Computed values

crystal	space group	system	method	average relative linewidth ⟨Γ/ω⟩ at 300 K from the r2SCAN phonon Boltzmann equation [%]
PbWO4	I41/amd, #141	temperature: 300	Boltzmann equation in r2SCAN	14.33